Simulation summary

Fe5CoPd4 in Cmmm, #65; PBEsol; conventional cell volume (Z = 2) 254.3 Å³; volume per atom 12.72 Å³
K3Mo2O6F3 in P63/mmc, #194; r2SCAN; conventional cell volume (Z = 2) 446.0 Å³